| formula | symmetry | theory | result |
|---|---|---|---|
| monoclinic Ba₃Zn₂Pb₄ | C2/m | BEEF-vdW | D(E) averaged from about 0.4 eV below to about 0.4 eV above E_F 0.354 states/eV per atom |
| Ba2Te2Se3S | Fmm2 | DFT (PBEsol) | D(E) averaged from about 0.4 eV below to about 0.4 eV above E_F 0.197 states/eV per atom; highest phonon frequency at q = 0 for the cell used in the calculation 196.9 cm^-1 |
| Ni6CuAgAl4 | I4/mmm | HSEsol | D(E) averaged from about 0.4 eV below to about 0.4 eV above E_F 0.317 states/eV per atom |